{"formula": "C12H12F12", "sg": "P-1", "xc": "rVV10", "electron effective mass m* [mₑ]": 2.46}
{"formula": "CsNi2P2", "sg": "I4/mmm, tetragonal", "xc": "r2SCAN", "root mean square Fermi velocity [10⁵ m/s]": 6.41, "Drude plasma frequency for E ∥ a [eV]": 5.68, "plasma frequency for light polarized along b [eV]": 5.68, "Drude plasma frequency for E ∥ c [eV]": 1.12, "intermediate-to-minimum plasma frequency ratio": 5.1}
{"formula": "wolframite InTaO4", "sg": "P2/c, monoclinic", "case": "In-on-Ta antisite (InTa), in the growth that favours it most", "xc": "r2SCAN with HSE06 band edges", "remark": "further charges may be stable", "formation energy in the 0 charge state with the Fermi level at the valence band maximum [eV]": 4.11, "formation energy in the -1 charge state with the Fermi level at the valence band maximum [eV]": 5.03, "formation energy in the -2 charge state with the Fermi level at the valence band maximum [eV]": 6.82}
{"formula": "ordered Hf2Ge0.5Si0.5", "sg": "I422, tetragonal", "xc": "r2SCAN", "ε1 at 633 nm": 4.7, "ε2 at 633 nm": 16}